First-principles data

[r²SCAN] AlSr3Li4P2 (space group R3m): volume of the unit cell (hexagonal axes) = 727.2 Å³, number of formula units Z = 3
[r²SCAN+rVV10] MoSeTe (space group P-6m2): volume of the unit cell (Z = 2) = 138.6 Å³
[r²SCAN+U] Fe12O13 (space group P-1): conventional cell volume = 259.0 Å³, number of atoms in the cell = 25, volume per atom = 10.36 Å³
[PET-OMat-S (machine-learned potential)] InPdU (space group P-62m): conventional cell volume (Z = 3) = 199.5 Å³, volume per atom = 22.17 Å³
[GGA-PBEsol] AgZrMg (space group P4/nmm): cell volume = 119.6 Å³, number of atoms in the cell = 6
[HSE] Cd3K2Cs2O5 (space group P-1): cell volume (Z = 2) = 494.9 Å³, volume per atom = 20.62 Å³
[GGA-PBE] NiPtSi2 (space group Pmn21): cell volume V = 111.1 Å³, number of atoms in the cell = 8
[GGA-PBEsol] Al2InAg3Se6 (space group I-4): cell volume V (48 atoms) = 1206 Å³, volume per atom = 25.12 Å³
[GGA-PBEsol] NiCu3Al3 (space group R3m): unit cell volume (hexagonal axes) = 265.7 Å³, number of atoms in the cell = 21, volume per atom = 12.65 Å³
[GGA-PBE] Ni2Co5Fe7 (space group Cmmm): unit cell volume (Z = 2) = 323.0 Å³
[HSE06+D3(BJ)] CrCuSi2Te6 (space group R3): unit cell volume (hexagonal axes, 30 atoms) = 740.6 Å³
[r²SCAN] Sn2SbTe (space group R-3m): volume of the unit cell (hexagonal axes) = 363.2 Å³, number of atoms in the cell = 12, volume per atom = 30.27 Å³